Crystal  Space group  Method  Result
monoclinic EuMg7Ga8Al8O32  C2  r²SCAN  cell volume (112 atoms) 1111 Å³; volume per atom 9.920 Å³
trigonal CdZn2Sb2  P-3m1  PET-OMAD-S (machine-learned potential)  cell volume 116.5 Å³; number of formula units Z 1
hexagonal EuZnSn  P6_3mc  r²SCAN+rVV10  cell volume (6 atoms) 146.3 Å³
CuMoO4  Cm  r²SCAN  cell volume 183.6 Å³; number of formula units Z 2
monoclinic PuGeOSe2  P2_1/m  r²SCAN  cell volume (10 atoms) 201.0 Å³
trigonal Mg2SeTe  P3m1  PBEsol  cell volume 118.3 Å³; number of formula units Z 1
tetragonal La2NiZnC  P4/mmm  PET-OMat-S (machine-learned potential)  cell volume 106.0 Å³; number of atoms in the cell 5; volume per atom 21.20 Å³
monoclinic BaAuO2  C2/m  PBEsol  cell volume (16 atoms) 283.1 Å³
tetragonal Ta2Zr2GeSi  P4mm  optPBE-vdW  cell volume 109.6 Å³; number of formula units Z 1; volume per atom 18.26 Å³
rhombohedral MgSbSe3  R-3  LDA  cell volume (hexagonal axes, Z = 6) 749.7 Å³; volume per atom 24.99 Å³
monoclinic La5Si2O12  C2/m  SevenNet-0 (machine-learned potential)  cell volume 551.5 Å³; number of formula units Z 2
Cd7ZnTe8  F-43m  r²SCANh  cell volume 2188 Å³; number of atoms in the cell 64; volume per atom 34.19 Å³
orthorhombic Rh3GaSb  Pnma  r²SCAN  cell volume 325.0 Å³; number of formula units Z 4
tetragonal MgIn2O4  I4/mmm  PBEsol  cell volume 161.4 Å³; number of formula units Z 2
orthorhombic Ti2CrCoPt2Al2  Pmmm  PBEsol  cell volume (8 atoms) 108.7 Å³
tetragonal RuTl3  P4_2/mnm  r²SCAN  cell volume (Z = 4) 391.0 Å³; volume per atom 24.44 Å³